Calculated properties

r2SCAN predicts that HfTa2Pd9 in I4/mmm has a Hf 5d contribution to N(E_F) in states per eV per Hf atom of 0.46, a Ta 5d contribution to N(E_F) in states per eV per Ta atom of 0.58 and a Pd 4d contribution to N(E_F) in states per eV per Pd atom of 0.12.
r2SCAN predicts that a self-trapped electron in MgAl2O4 in Cmcm (remark: no self-trapped carrier was found) has a trapping energy of 0.00 eV.